Simulation summary

At the r2SCAN+rVV10 level, Ag2Br2Cl (C2/m) shows a bulk modulus of 30 GPa.

According to r2SCAN meta-GGA, BaRuIrGe2 (I-4m2) has a bulk modulus of 75 GPa.

At the DFT (PBEsol) level, MgPbSn4Se5S (Pm) shows a bulk modulus of 46 GPa.

According to r2SCAN meta-GGA, Sc2Mn3Fe (Cmcm) has a bulk modulus of 76 GPa.

According to r2SCAN meta-GGA, K2Sn(BO3)2 (R-3m) has a bulk modulus of 85 GPa.

At the r2SCAN meta-GGA level, L21 SmAu2In shows a bulk modulus of 98 GPa.

According to r2SCAN meta-GGA, Hf3Co2NiGa3 (P-62m) has a bulk modulus of 160 GPa.

At the PET-OMat-S (machine-learned potential) level, Ca4P2ClI (R-3m) shows a bulk modulus of 33 GPa.

According to r2SCAN meta-GGA, TiMnPt2Ga2 (P-3m1) has a bulk modulus of 157 GPa.

At the r2SCAN+rVV10 level, BiHg4S2Cl5 (P21) shows a bulk modulus of 24 GPa.

According to r2SCAN+rVV10, CuAlTeS (I2_12_12_1) has a bulk modulus of 70 GPa.

At the r2SCAN meta-GGA level, Ho2O2(SO4) (C2/c) shows a bulk modulus of 140 GPa.

According to r2SCAN+rVV10, Hf4In2C3Bi2 (P-3m1) has a bulk modulus of 74 GPa.

At the DFT (PBEsol) level, CsRbMgCdSb2 (Pm) (m/n superlattice, m = 2, n = 2) shows a bulk modulus of 20 GPa.

At the r2SCAN meta-GGA level, Nb2VPt (P42/mmc) shows a bulk modulus of 201 GPa.

At the HSE06 hybrid DFT level, MnZnF4 (Pnc2) (remark: not the ground state) shows a bulk modulus of 91 GPa.